Calculated properties

formula & space group & method & result \\
\hline
AlBN$_2$ & No. 187 & rVV10 & unit-cell volume (Z = 1) 50.48 Å³; volume per atom 12.62 Å³ \\
LaZnNS & No. 160 & r2SCAN+rVV10 & unit-cell volume (hexagonal axes, Z = 3) 234.2 Å³ \\
tetragonal Fe$_2$B & - & PBE & unit-cell volume (12 atoms) 107.9 Å³ \\
PdCuZn4 & C2/m & r2SCAN+SOC & unit-cell volume 161.5 Å³; number of formula units Z 2 \\
MnSeO$_4$ & No. 63 & PBEsol & unit-cell volume 313.1 Å³; number of atoms in the cell 24 \\
Ti$_4$Al$_2$CN & No. 164 & PET-MAD-S 1.6 (machine-learned potential) & unit-cell volume 108.2 Å³; number of atoms in the cell 8; volume per atom 13.53 Å³ \\
ThS$_2$ & No. 129 & PET-OMat-S (machine-learned potential) & unit-cell volume 137.5 Å³; number of formula units Z 2; volume per atom 22.92 Å³ \\
Rh4SbAs3Se4 & R3 & SevenNet-l3i5+D3(BJ) (machine-learned potential) & unit-cell volume (hexagonal axes, 36 atoms) 650.3 Å³ \\
LiTaWO$_6$ & No. 113 & r2SCAN & unit-cell volume 203.0 Å³; number of formula units Z 2 \\
alpha-CsSnI$_3$ & No. 221 & PBEsol & unit-cell volume 233.6 Å³; number of formula units Z 1; volume per atom 46.73 Å³ \\
BaN$_6$ & No. 70 & LDA & unit-cell volume (Z = 8) 885.0 Å³ \\
Y$_2$V$_2$O$_7$ & No. 227 & MACE-MPA-0 (machine-learned potential) & unit-cell volume (88 atoms) 1039 Å³; volume per atom 11.80 Å³ \\
In$_5$AgSeS$_7$ & No. 160 & PET-OMat-S (machine-learned potential) & unit-cell volume (hexagonal axes, Z = 3) 1015 Å³ \\
TiZnGa$_2$ & No. 123 & HSE06 & unit-cell volume 60.07 Å³; number of atoms in the cell 4 \\
Bi$_4$S$_3$SeTe$_2$ & No. 160 & rVV10 & unit-cell volume (hexagonal axes) 904.5 Å³; number of formula units Z 3 \\
Ca$_2$Pd$_4$As$_3$Sb & No. 115 & r2SCAN+SOC & unit-cell volume (10 atoms) 198.9 Å³ \\